Simulation summary

When Ni5Al6O8(AsO4)4 in C2/m is calculated with r2SCAN+U, the E_f is -2.15 eV per atom.

When Y2ScGaC in P4/mmm is calculated with r²SCAN, the E_f is -0.65 eV per atom.

We ran r²SCAN on Sc3CoC4 in Immm and found that its E_f is -0.54 eV per atom.

When Sc8SnPb3N2 in Amm2 is calculated with PET-OMat-S (machine-learned potential), the E_f is -0.94 eV per atom.

When Li2CuNiF6 in P21/c is calculated with r2SCAN+U, the E_f is -2.51 eV per atom.

We ran DFT-LDA on In4Ge4Te3S in Pm (remark: doubtful: it includes the strain energy of another functional's geometry) and found that its E_f is -0.20 eV per atom.

We ran r²SCAN on Lu(IO3)F2 in C2 and found that its E_f is -2.31 eV per atom.

When Sc2IrCoGa4 in Amm2 is calculated with r²SCAN, the E_f is -0.65 eV per atom.

We ran HSE on Ga4Al2AsSb5 in P3m1 and found that its E_f is -0.28 eV per atom.

We ran MS-PBEl on In3AlSb4 in R3m and found that its E_f is -0.12 eV per atom.

We ran r²SCAN on Co3Ag2Sn in C2/m and found that its E_f is 0.26 eV per atom.

We ran r2SCAN+rVV10 on S4Br2O15 in P1 and found that its E_f is -0.86 eV per atom.

We ran r2SCAN+D3(BJ) on ZrMoS4 in Pmmn and found that its E_f is -1.24 eV per atom.

Experimentally, TlI (Cmcm) has a formation enthalpy of -31.1 kcal/mol (298 K). We ran r2SCAN+rVV10 on NaCl-type TlI and found that its E_f is -0.70 eV per atom.

When Nb3Mo2C in C2/m is calculated with r²SCAN, the E_f is -0.32 eV per atom.

We ran r²SCAN on CmF3 in P6_3/mmc and found that its E_f is -4.24 eV per atom.

We ran GGA-PBEsol on MgCd3SSe3 in P3m1 and found that its E_f is -0.73 eV per atom.

We ran r²SCAN on Ni2RuPt in P4/mmm and found that its E_f is 0.03 eV per atom.

We ran PET-OMat-S (machine-learned potential) on Cu2Se3 in R-3m (remark: doubtful: it includes the strain energy of another functional's geometry) and found that its E_f is -0.01 eV per atom.

When Nb3Tc in Fm-3m is calculated with r²SCAN, the E_f is -0.21 eV per atom.

When CrPt9Ag2 in P4/mmm is calculated with GGA-PBEsol, the E_f is -0.06 eV per atom.

We ran r2SCAN+rVV10 on Li8Cd4InSn2SbTe16 in P-4m2 and found that its E_f is -0.61 eV per atom.

We ran r²SCAN on ScMn2Pd5 in I4/mmm and found that its E_f is -0.68 eV per atom.

We ran r²SCAN on Sr2BiSbO6 in P2_1/c and found that its E_f is -2.24 eV per atom.